DFT results

- Ag2HgSiOSe3 (space group Cm): SevenNet-0 (machine-learned potential) cell volume 391.0 Å³, number of formula units Z 2
- Ti3Rh4Ni (space group P4/mmm): PET-OMat-S (machine-learned potential) unit-cell volume 114.6 Å³, number of formula units Z 1
- AlTaO4 (space group I41md): DFT (r2SCAN) unit cell volume 247.8 Å³, number of atoms in the cell 24
- BaScGeH (space group P-6m2): DFT (LDA) unit-cell volume (4 atoms) 84.64 Å³
- Ru2CoPt4Ti (space group P4/mmm): HISS (remark: not the ground state; doubtful) unit-cell volume 115.8 Å³, number of atoms in the cell 8
- IrPt (space group I4_1/amd): PET-OMat-S (machine-learned potential) conventional cell volume (8 atoms) 120.0 Å³
- Sn2PbGeSe2Te2 (space group Pm): optB86b-vdW unit-cell volume (8 atoms) 233.0 Å³
- Mg3ZnSeTe3 (space group Cm): HISS unit cell volume 486.1 Å³, number of formula units Z 2, volume per atom 30.38 Å³
- CrV3O10 (space group P-4m2): r2SCAN+U+rVV10 volume of the unit cell (14 atoms) 171.5 Å³
- AlGaSb2 (space group P-4m2): DFT (r2SCAN) cell volume V 116.9 Å³, number of formula units Z 1
- CdMn4O5 (space group I4/m): r2SCAN+U unit cell volume 228.4 Å³, number of atoms in the cell 20
- Ba2Sn3PbO6 (space group P1): DFT (r2SCAN) cell volume V 254.9 Å³, number of formula units Z 1, volume per atom 21.24 Å³